Task: estimate the r2SCAN+rVV10 result for triclinic UKI₂Br₈ (#2).
Answer: hole mass mh along the layers 7.2 m_0, hole DOS mass mdh 9.0 m_0, valence-band effective DOS at 300 K 6.8e+20 cm⁻³, ΔE to next VB (same spin) 0.00 eV and absolute VBM↑–VBM↓ separation 0.01 eV

Q: What does r2SCAN+rVV10 give for monoclinic PuCdCl₆ (#12)?
A: The hole mass mh along the layers is 2.0 m_0, the hole DOS mass mdh is 4.1 m_0, the valence-band effective DOS at 300 K is 2e+20 cm⁻³, the ΔE to next VB (same spin) is 0.16 eV and the absolute VBM↑–VBM↓ separation is 0.47 eV.